Simulation summary

orthorhombic cesium palladium chloride CsPdCl3 [Ibam, orthorhombic] by r²SCAN+rVV10 -> constant-volume heat capacity at 50 K 56.5 J/(mol K), constant-volume heat capacity at 100 K 86.0 J/(mol K), constant-volume heat capacity at 200 K 110.0 J/(mol K), constant-volume heat capacity at 298 K 117.5 J/(mol K), constant-volume heat capacity at 600 K 123.0 J/(mol K), constant-volume heat capacity at 1000 K 124.0 J/(mol K)
Sc3GeSe2 [Immm] by DFT-r2SCAN -> E_hull 0.0 meV per atom, cohesive energy of the solid 5.11 eV/atom, DOS(EF) 0.31 per eV per atom, band-structure Sommerfeld coefficient γ_band 4.44 mJ/(mol K²), crystal density 4.90 g/cm3
hexagonal uranium copper germanide UCuGe [P-6m2, hexagonal] by DFT-r2SCAN -> E_hull 0.0 meV per atom, cohesive energy of the solid 4.75 eV/atom, DOS(EF) 0.74 per eV per atom, band-structure Sommerfeld coefficient γ_band 5.28 mJ/(mol K²), crystal density 10.42 g/cm3, energy of formation including the spin-orbit interaction -0.334 eV/atom
CaNiGe [C2/m] by DFT-r2SCAN -> E_hull 21 meV per atom, cohesive energy of the solid 4.10 eV/atom, DOS(EF) 0.48 per eV per atom, band-structure Sommerfeld coefficient γ_band 3.42 mJ/(mol K²), crystal density 4.77 g/cm3